Simulation summary

GeTe$_2$ in P$\bar{3}$m1 | AM05 (remark: doubtful) | ⟨v$_F$⟩ 9.752 10⁵ m/s
Ni2Se3 in R-3c | r2SCAN | mean net atomic charge of Ni from Bader analysis 0.50 e | mean net atomic charge of Se from Bader analysis -0.33 e